DFT results

Cu2 Se3 (space group No. 43) by HSE → cell volume 878.8 Å³, number of formula units Z 8
Pt1 S2 Se2 Zr1 (space group No. 6) by PBE+D3(BJ) → cell volume (6 atoms) 125.1 Å³
Mn1 Pd3 Sn4 Sr2 (space group No. 115) by r²SCAN → cell volume (Z = 1) 235.5 Å³
Hf3 O8 Sn1 (space group No. 3) by GGA-PBEsol → cell volume 144.1 Å³, number of formula units Z 1
zinc molybdate (ZnMoO₄) (space group No. 82) by r2SCAN+U → cell volume (12 atoms) 299.6 Å³
MnCo (space group P-3m1) by MEAM (force field) → cell volume (Z = 2) 46.46 Å³, volume per atom 11.61 Å³
Mn1 Na2 O6 Te1 (space group No. 163) by r²SCAN → cell volume 237.4 Å³, number of formula units Z 2
GeSn3O8 (space group C2/m) by rigid-ion Morse (force field) → cell volume 270.7 Å³, number of formula units Z 2, volume per atom 11.28 Å³
Ag2 Co2 Sn3 (space group No. 38) by GGA-PBEsol → cell volume (Z = 2) 257.8 Å³, volume per atom 18.41 Å³
S2 Se2 Th1 Zr1 (space group No. 10) by r2SCAN+rVV10 → cell volume 168.4 Å³, number of formula units Z 1
hafnium disilicide (HfSi₂) (space group No. 70) by r²SCAN → cell volume (24 atoms) 383.8 Å³, volume per atom 15.99 Å³
NiAs-type SnCu (space group No. 194) by optB88-vdW → cell volume (4 atoms) 78.33 Å³
calcium chloride (CaCl₂) (space group No. 65) by HSE → cell volume 542.2 Å³, number of atoms in the cell 18
B1 calcium telluride by r²SCAN → cell volume 259.8 Å³, number of atoms in the cell 8
Ba1 O4 Pb2 Sr1 (space group No. 65) by MACE-MPA-0 (machine-learned potential) → cell volume 303.3 Å³, number of formula units Z 2
Al4 Nb1 Zr1 (space group No. 216) by r²SCAN → cell volume (Z = 4) 399.1 Å³